1. monoclinic TiTa4Mo (C2/m): r²SCAN modulus of rigidity (G) 65.7 GPa, Young's modulus (Y) 177 GPa, Poisson's ratio ν 0.35, mass density 13.8 g/cc, bulk modulus B 193 GPa, Ranganathan–Ostoja-Starzewski anisotropy index 0.10
2. CrRu3 (P63/mmc): r²SCAN modulus of rigidity (G) 147 GPa, Young's modulus (Y) 366 GPa
3. BaCuAl2 (R3m): r²SCAN modulus of rigidity (G) 28.5 GPa, Young's modulus (Y) 71.6 GPa, Poisson's ratio ν 0.26, mass density 4.24 g/cc, bulk modulus B 48.3 GPa, Ranganathan–Ostoja-Starzewski anisotropy index 0.81
4. MgZn3V4O14 (P1), no spin: r2SCAN+U+rVV10 modulus of rigidity (G) 32.3 GPa, Young's modulus (Y) 82.2 GPa
5. CoN (F-43m): r²SCAN modulus of rigidity (G) 54.9 GPa, Young's modulus (Y) 151 GPa, Poisson's ratio ν 0.37, mass density 6.30 g/cc, bulk modulus B 198 GPa, Ranganathan–Ostoja-Starzewski anisotropy index 0.67
6. BaRh2In2 (C2/m): r²SCAN modulus of rigidity (G) 25.7 GPa, Young's modulus (Y) 67.3 GPa, Poisson's ratio ν 0.31, mass density 7.80 g/cc, bulk modulus B 54.6 GPa, Ranganathan–Ostoja-Starzewski anisotropy index 0.92
7. C12H22Br2 (C2/c): r2SCAN+rVV10 modulus of rigidity (G) 7.6 GPa, Young's modulus (Y) 18.9 GPa, Poisson's ratio ν 0.25, mass density 1.76 g/cc, bulk modulus B 12.3 GPa, Ranganathan–Ostoja-Starzewski anisotropy index 0.43
8. La3As2S (Immm): r2SCAN+rVV10 modulus of rigidity (G) 45.3 GPa, Young's modulus (Y) 113 GPa, Poisson's ratio ν 0.25, mass density 5.91 g/cc, bulk modulus B 76.5 GPa, Ranganathan–Ostoja-Starzewski anisotropy index 1.1
9. β-TaON (P21/c): r²SCAN modulus of rigidity (G) 142 GPa, Young's modulus (Y) 366 GPa, Poisson's ratio ν 0.29, mass density 10.9 g/cc, bulk modulus B 291 GPa, Ranganathan–Ostoja-Starzewski anisotropy index 0.45
10. Al (Fm-3m): r²SCAN modulus of rigidity (G) 43.4 GPa, Young's modulus (Y) 113 GPa, Poisson's ratio ν 0.30, mass density 2.82 g/cc, bulk modulus B 93.5 GPa, Ranganathan–Ostoja-Starzewski anisotropy index 0.06; vs measured: shear modulus = 26 GPa (bulk), Young's modulus = 70 GPa (thin rod), Poisson's ratio = 0.34 (bulk), density = 2.699 g/cm³ (99.996% Al), bulk modulus = 75.5 GPa (293 K)
11. Ag2HgSiTe3Se (Cm): r2SCAN+rVV10 modulus of rigidity (G) 11.4 GPa, Young's modulus (Y) 31.0 GPa, Poisson's ratio ν 0.37, mass density 6.42 g/cc, bulk modulus B 38.2 GPa, Ranganathan–Ostoja-Starzewski anisotropy index 1.7
12. triclinic Ba4Co3NbO12 (P1): r2SCAN+U modulus of rigidity (G) 68.4 GPa, Young's modulus (Y) 175 GPa, Poisson's ratio ν 0.28, mass density 6.51 g/cc, bulk modulus B 132 GPa, Ranganathan–Ostoja-Starzewski anisotropy index 0.49
13. monoclinic Sn4Se3S (Pm): r2SCAN+rVV10 modulus of rigidity (G) 20.2 GPa, Young's modulus (Y) 49.7 GPa, Poisson's ratio ν 0.23, mass density 5.81 g/cc, bulk modulus B 29.3 GPa, Ranganathan–Ostoja-Starzewski anisotropy index 1.6
14. CuAl2SiBS7 (P31): r²SCAN modulus of rigidity (G) 26 GPa, Young's modulus (Y) 65 GPa
15. W2Ru3Ir3 (Pm): r²SCAN modulus of rigidity (G) 220 GPa, Young's modulus (Y) 549 GPa, Poisson's ratio ν 0.25, mass density 18.2 g/cc, bulk modulus B 362 GPa, Ranganathan–Ostoja-Starzewski anisotropy index 0.06
16. orthorhombic IrAsSe (Pca21): r²SCAN modulus of rigidity (G) 110 GPa, Young's modulus (Y) 270 GPa, Poisson's ratio ν 0.23, mass density 10.8 g/cc, bulk modulus B 166 GPa, Ranganathan–Ostoja-Starzewski anisotropy index 0.24; vs measured: IrAsSe (pyrite type, Pa-3): density = 10.97 g/cm³ (298 K, X-ray density)